Crystal & Symmetry & System & Functional & Result \\
\hline
SrGdBi & I4/mmm & - & PBEsol, harmonic & edge ratio ν$_{high}$/ν$_{low}$ of the lowest-frequency vibrational band gap calculated with PBEsol (1 if no gap opens) 1; zero-point vibrational energy calculated with PBEsol 15.1 meV per atom; PBEsol vibrational entropy S$_{vib}$ at 298 K 149.7 J/(mol K) \\
La$_4$Cu & No. 87 & - & PBEsol, harmonic & edge ratio ν$_{high}$/ν$_{low}$ of the lowest-frequency vibrational band gap calculated with PBEsol (1 if no gap opens) 1; zero-point vibrational energy calculated with PBEsol 12.7 meV per atom; PBEsol vibrational entropy S$_{vib}$ at 298 K 276.0 J/(mol K) \\
stannite-type Cu$_2$CdSnS$_4$ & - & element: Sn & PBEsol, harmonic & edge ratio ν$_{high}$/ν$_{low}$ of the lowest-frequency vibrational band gap calculated with PBEsol (1 if no gap opens) 1.56; zero-point vibrational energy calculated with PBEsol 35.0 meV per atom; PBEsol vibrational entropy S$_{vib}$ at 298 K 268.0 J/(mol K); phonon band centre of the Sn sublattice (DFT-PBEsol) 136 1/cm; Sn-sublattice mean force constant with the PBEsol functional 193 N/m; 1D u$_{rms}$ (Sn, 0 K, PBEsol) 0.0391 Å \\
VBO$_4$ & No. 152 & element: V & PBEsol, harmonic & edge ratio ν$_{high}$/ν$_{low}$ of the lowest-frequency vibrational band gap calculated with PBEsol (1 if no gap opens) 1.39; zero-point vibrational energy calculated with PBEsol 97.1 meV per atom; PBEsol vibrational entropy S$_{vib}$ at 298 K 91.2 J/(mol K); phonon band centre of the V sublattice (DFT-PBEsol) 427 1/cm; V-sublattice mean force constant with the PBEsol functional 811 N/m; 1D u$_{rms}$ (V, 0 K, PBEsol) 0.0393 Å \\